Calculated properties

With DFT-r2SCAN, we obtain for orthorhombic LiSrH2I [Cmcm, no. 63] a net spin moment of 0.00 Bohr magnetons per atom.

With DFT-PBE, we obtain for orthorhombic Sr2BrClF2 [Pmma, no. 51] a net spin moment of 0.00 Bohr magnetons per atom.

With DFT-r2SCAN, we obtain for Ti3O3N2 [Cmcm] a net spin moment of 0.00 Bohr magnetons per atom.

Calculations on Sr2Mg3CdAs4 [Cm] with r2SCAN+rVV10 yield a net spin moment of 0.00 Bohr magnetons per atom.